Ir(111)–MgSiN₂(100) interface
functional: r2SCAN+rVV10
interface distance d_int: 2.12 angstrom